Calculated properties

* ScZr11 in P6/mmm: DFT (r2SCAN) energy above hull 60 meV/atom, cohesive energy 5.51 eV/atom, states at Fermi level 0.87 per eV per atom, unenhanced Sommerfeld coefficient 24.6 mJ/(mol K²), density 6.20 g/cm³
* ZrSi2-type hafnium digermanide (HfGe2): DFT (r2SCAN) energy above hull 0.0 meV/atom, cohesive energy 5.19 eV/atom, states at Fermi level 0.26 per eV per atom, unenhanced Sommerfeld coefficient 1.83 mJ/(mol K²), density 10.07 g/cm³, formation energy with spin-orbit coupling -0.479 eV/atom
* Ag2InGeSe4 in Pmn2_1: r2SCAN+rVV10 energy above hull 96 meV/atom, cohesive energy 3.27 eV/atom, states at Fermi level 0.16 per eV per atom, unenhanced Sommerfeld coefficient 3.04 mJ/(mol K²), density 5.62 g/cm³
* Y3Rh7As4 in C2/m: DFT (r2SCAN) energy above hull 0.0 meV/atom, cohesive energy 5.41 eV/atom, states at Fermi level 0.59 per eV per atom, unenhanced Sommerfeld coefficient 19.5 mJ/(mol K²), density 9.08 g/cm³
* BaCu2Si in Cmcm: DFT (r2SCAN) energy above hull 51 meV/atom, cohesive energy 3.87 eV/atom, states at Fermi level 0.46 per eV per atom, unenhanced Sommerfeld coefficient 4.32 mJ/(mol K²), density 5.76 g/cm³
* Mo2NiPt in Pmmn: DFT (r2SCAN) energy above hull 19 meV/atom, cohesive energy 5.57 eV/atom, states at Fermi level 0.78 per eV per atom, unenhanced Sommerfeld coefficient 7.40 mJ/(mol K²), density 13.15 g/cm³, formation energy with spin-orbit coupling -0.174 eV/atom
* Y2Co3NiGe4 in P-4m2: DFT (r2SCAN) energy above hull 59 meV/atom, cohesive energy 4.80 eV/atom, states at Fermi level 0.64 per eV per atom, unenhanced Sommerfeld coefficient 15.1 mJ/(mol K²), density 7.46 g/cm³
* Nb15Mo in Cmmm: DFT (r2SCAN) energy above hull 6 meV/atom, cohesive energy 6.39 eV/atom, states at Fermi level 1.30 per eV per atom, unenhanced Sommerfeld coefficient 49.0 mJ/(mol K²), density 8.66 g/cm³
* Hf3NiSi3 in C2/m: DFT (r2SCAN) energy above hull 0.0 meV/atom, cohesive energy 6.28 eV/atom, states at Fermi level 0.37 per eV per atom, unenhanced Sommerfeld coefficient 6.09 mJ/(mol K²), density 10.13 g/cm³, formation energy with spin-orbit coupling -0.890 eV/atom
* CeRhAsN in P4/nmm: DFT (r2SCAN) energy above hull 0.0 meV/atom, cohesive energy 5.54 eV/atom, states at Fermi level 0.62 per eV per atom, unenhanced Sommerfeld coefficient 5.88 mJ/(mol K²), density 8.02 g/cm³
* Li3La3InSi2 in P-62m: DFT (r2SCAN) energy above hull 0.0 meV/atom, cohesive energy 3.73 eV/atom, states at Fermi level 0.28 per eV per atom, unenhanced Sommerfeld coefficient 5.94 mJ/(mol K²), density 4.49 g/cm³
* Cu5AuGa2 in I4/mmm: DFT (r2SCAN) energy above hull 46 meV/atom, cohesive energy 3.64 eV/atom, states at Fermi level 0.29 per eV per atom, unenhanced Sommerfeld coefficient 5.44 mJ/(mol K²), density 10.39 g/cm³, formation energy with spin-orbit coupling -0.074 eV/atom